When BaSrMgSi2 (Amm2) is calculated with r2SCAN meta-GGA, the unit cell volume is 565.8 Å³, the number of atoms in the cell is 20 and the volume per atom is 28.29 Å³.

When HfZnO3 (R32) is calculated with SevenNet-l3i5 (machine-learned potential), the cell volume (hexagonal axes, 30 atoms) is 359.8 Å³.

When Sr2OTe (P4/nmm) is calculated with PET-OMat-S (machine-learned potential), the unit-cell volume is 222.1 Å³ and the number of atoms in the cell is 8.

We ran vdW-DF on TaS2 (R-3m) and found that its volume of the conventional unit cell (hexagonal axes, 9 atoms) is 194.2 Å³.

We ran r2SCAN meta-GGA on cesium cadmium palladium bromide (Cs2CdPdBr6) (Fm-3m) and found that its volume of the conventional unit cell is 1284 Å³ and its number of formula units Z is 4.

We ran PET-OMat-S (machine-learned potential) on iridium nickel arsenide (IrNiAs) (P4/nmm) and found that its cell volume (6 atoms) is 81.50 Å³.

We ran r²SCAN+rVV10 on Eu2IBrF2 (P4mm) and found that its cell volume is 139.3 Å³ and its number of formula units Z is 1.

When tantalum platinum silicide (Ta4Pt5Si3) (Pm) is calculated with GGA-PBE, the conventional cell volume (12 atoms) is 189.7 Å³.

We ran r2SCAN meta-GGA on Hf4Al2CN (P-3m1) and found that its unit cell volume (Z = 1) is 128.5 Å³ and its volume per atom is 16.06 Å³.

We ran AM05 on monoclinic KO3Cl (P21/m) and found that its unit cell volume is 178.9 Å³, its number of atoms in the cell is 10 and its volume per atom is 17.89 Å³.

When cerium palladium silicide (CePd2Si2) (I4/mmm) is calculated with r2SCAN meta-GGA, the cell volume V (Z = 2) is 177.5 Å³.

When Ti3Al3Si2C4 (P-3m1) is calculated with r²SCAN+SOC, the unit cell volume is 143.0 Å³ and the number of formula units Z is 1.

We ran GGA-PBE on perovskite potassium metatantalate and found that its volume of the unit cell is 65.25 Å³ and its number of atoms in the cell is 5.

We ran r2SCAN meta-GGA on monoclinic double perovskite NbInSr2O6 and found that its unit cell volume (Z = 2) is 268.6 Å³.

We ran WC on the Sc-Hf-In compound Sc2HfIn (P4/mmm) and found that its unit cell volume is 88.35 Å³ and its number of atoms in the cell is 4.

We ran DFT-LDA on WC-type HfS (P-6m2) and found that its volume of the conventional unit cell is 32.61 Å³ and its number of atoms in the cell is 2.

We ran DFT-LDA on TaCs3SeTe3 (R3m) and found that its conventional cell volume (hexagonal axes) is 1002 Å³, its number of atoms in the cell is 24 and its volume per atom is 41.75 Å³.

We ran r²SCAN+rVV10 on ThTe2Br2 (C2/m) and found that its cell volume (20 atoms) is 705.2 Å³.

We ran rVV10 on hafnium zirconium titanium selenide (HfZrTiSe6) (P3m1) and found that its volume of the unit cell (9 atoms) is 222.9 Å³.

When MgRb2Cl2Br2 (I4/mmm) is calculated with GGA-PBEsol, the unit cell volume (14 atoms) is 420.1 Å³.

When C8H4P2 (P21/c) is calculated with HSE06+D3, the unit cell volume is 423.3 Å³ and the number of atoms in the cell is 28.

When copper chloride (Cu2Cl3) (R-3c) is calculated with DFT-LDA, the volume of the unit cell (hexagonal axes) is 508.5 Å³ and the number of formula units Z is 6.

We ran GGA-PBEsol on L21 AlVFe2 and found that its unit cell volume is 179.4 Å³, its number of atoms in the cell is 16 and its volume per atom is 11.21 Å³.

When the Hf-Fe-Cu compound Hf3Fe2Cu (P4/mmm) is calculated with MACE-MPA-0 (machine-learned potential), the unit cell volume (6 atoms) is 95.91 Å³.

We ran r2SCAN meta-GGA on the Zr-Ni-Ag compound Zr2Ni2Ag (P4/mbm) and found that its unit-cell volume (10 atoms) is 164.7 Å³.

We ran r2SCAN meta-GGA on PbGeSeO6 (P312) and found that its cell volume V is 115.6 Å³, its number of atoms in the cell is 9 and its volume per atom is 12.85 Å³.

When the Cr-Ni compound CrNi3 (Pmmm) is calculated with DFT-LDA, the unit cell volume (4 atoms) is 40.33 Å³.

We ran GGA-PBEsol on the La-Rh-Cu compound LaRh2Cu4 (I4/mmm) and found that its unit-cell volume (Z = 2) is 207.4 Å³.

When ScLuAs2O8 (I-4) is calculated with GGA-PBEsol, the cell volume is 256.3 Å³ and the number of formula units Z is 2.

We ran PET-MAD-S 1.6 (machine-learned potential) on mercury zinc sulfide (HgZn2S3) (Imm2) and found that its volume of the conventional unit cell (Z = 2) is 258.2 Å³.

When the La-Pd-Bi compound LaPdBi (F-43m) is calculated with AM05, the unit-cell volume (12 atoms) is 320.9 Å³ and the volume per atom is 26.74 Å³.

We ran r2SCAN meta-GGA on BaCa2I2Br4 (C2) and found that its conventional cell volume is 713.2 Å³ and its number of formula units Z is 2.